According to r²SCAN+rVV10, a sheet of CoSI in C2/m (2 layers) has a cleaving energy of 0.32 J/m^2.